{"compound": "ScCoRuSn", "space_group": "F-43m", "method": "r2SCAN meta-GGA", "unit-cell volume [Å³]": 249.1, "number of atoms in the cell": 16, "volume per atom [Å³]": 15.57}
{"compound": "Mo(N3)2", "space_group": "P-3m1, #164", "method": "DFT (PBEsol)", "cell volume V [Å³]": 83.37, "number of atoms in the cell": 7}
{"compound": "gold monoiodide (AuI)", "space_group": "P-3m1, #164", "method": "r²SCAN+D3(BJ)", "unit cell volume (4 atoms) [Å³]": 122.7}
{"compound": "Sr2Ru2CP2", "space_group": "C2/m, #12", "method": "r2SCAN meta-GGA", "volume of the unit cell (Z = 2) [Å³]": 266.1}
{"compound": "ScZrRuIn", "space_group": "P4mm", "method": "r²SCANh", "volume of the conventional unit cell [Å³]": 77.61, "number of atoms in the cell": 4}
{"compound": "Pb4Se3S", "space_group": "Pm-3m, #221", "method": "DFT (PBEsol)", "cell volume (8 atoms) [Å³]": 232.3}
{"compound": "Ti4PAsBi2", "space_group": "P2/m, #10", "method": "r²SCAN+SOC", "unit cell volume [Å³]": 157.0, "number of formula units Z": 1, "volume per atom [Å³]": 19.63}
{"compound": "potassium sodium cadmium telluride (KNaCdTe2)", "space_group": "P2/m, #10", "method": "r2SCAN meta-GGA", "cell volume V [Å³]": 348.0, "number of atoms in the cell": 10}